DFT results

## Mg2BaS3 [Cmcm]
DFT-PBEsol results
volume of the conventional unit cell: 606.2 Å³
number of atoms in the cell: 24
volume per atom: 25.26 Å³

## Si5Ge7 [Cm]
DFT-PBEsol results
cell volume V (24 atoms): 516.3 Å³

## δ-WN [P-6m2]
DFT (r2SCAN) results
cell volume V (Z = 1): 20.32 Å³

## Rh2S3 [Pbcn]
rev-vdW-DF2 results
unit cell volume (Z = 4): 315.0 Å³

## SrAlGaGe2O8 [P3]
DFT-PBEsol results
unit cell volume (Z = 1): 193.5 Å³

## Ni3Ge2 [Pmma]
DFT (r2SCAN) results
unit cell volume (10 atoms): 125.1 Å³

## SnPd5 [C2/m]
PET-OMat-S (machine-learned potential) results
volume of the conventional unit cell: 192.2 Å³
number of atoms in the cell: 12

## Ca2SiO4 [C2/c]
MACE-MPA-0 (machine-learned potential) results
unit-cell volume: 396.2 Å³
number of formula units Z: 4

## NaCuIn2Se4 [Ama2]
SevenNet-0+D3(BJ) (machine-learned potential) results
unit cell volume (Z = 4): 842.8 Å³

## AlSb [P42/mnm]
hybrid DFT (HSE06) results
unit cell volume (8 atoms): 247.3 Å³

## Np2AgI8 [C2/m]
r²SCAN+rVV10 results
cell volume V: 821.5 Å³
number of atoms in the cell: 22

## CdCaC2O6 [R-3]
DFT (LDA) results
conventional cell volume (hexagonal axes): 337.6 Å³
number of atoms in the cell: 30

## Bi3Hf4Te [Pmmn]
r²SCAN+rVV10 results
unit cell volume (Z = 2): 411.5 Å³
volume per atom: 25.72 Å³

## ZnPt4SrSb [R-3]
DFT (r2SCAN) results
cell volume V (hexagonal axes, 42 atoms): 780.8 Å³

## MnPd14Pt [Amm2]
DFT (r2SCAN) results
unit cell volume (Z = 2): 479.4 Å³

## MgBeSe2 [P-4m2]
MACE-MPA-0 (machine-learned potential) results
volume of the conventional unit cell (4 atoms): 88.10 Å³

## KCN [Pmmn]
DFT (LDA) results
cell volume V: 121.7 Å³
number of formula units Z: 2

## Al2CuAgTi2 [P-6m2]
TM results
cell volume V: 92.27 Å³
number of atoms in the cell: 6

## PtSe2 [Pa-3]
DFT-PBEsol results
unit cell volume (12 atoms): 231.3 Å³

## IrZrSi [Pnma]
DFT (r2SCAN) results
unit cell volume (12 atoms): 192.5 Å³
volume per atom: 16.04 Å³

## In2O3 [P-4m2]
SevenNet-0 (machine-learned potential) results
unit cell volume (Z = 1): 73.02 Å³
volume per atom: 14.60 Å³

## Li2HCl [R-3m]
DFT (r2SCAN) results
unit-cell volume (hexagonal axes): 157.9 Å³
number of formula units Z: 3

## Al3Ga3P2Sb4 [P3m1]
DFT-PBEsol results
volume of the unit cell: 311.5 Å³
number of atoms in the cell: 12

## TiS [P-6m2]
PET-OMat-S (machine-learned potential) results
volume of the conventional unit cell: 29.83 Å³
number of atoms in the cell: 2

## Ru2MnTa [P4/mmm]
DFT (r2SCAN) results
volume of the unit cell (4 atoms): 58.69 Å³

## C6H8P2 [P21/c]
HSE06+D3 results
cell volume (32 atoms): 332.6 Å³

## Ba2ZnSe2F2 [P-4m2]
DFT (r2SCAN) results
volume of the conventional unit cell: 164.0 Å³
number of formula units Z: 1

## GaSc2N3 [P-3m1]
vdW-DF-C09 results
cell volume V: 64.15 Å³
number of atoms in the cell: 6

## Al3PtNb2 [P63/mmc]
DFT (r2SCAN) results
volume of the unit cell (12 atoms): 187.1 Å³

## NbTe2I2 [P-1]
r²SCAN+rVV10 results
cell volume: 335.0 Å³
number of formula units Z: 2

## NiFeMn2 [P4mm]
DFT (r2SCAN) results
volume of the conventional unit cell: 50.96 Å³
number of atoms in the cell: 4

## Mo3Nb2Ta [Cmmm]
DFT (r2SCAN) results
conventional cell volume: 199.9 Å³
number of atoms in the cell: 12
volume per atom: 16.66 Å³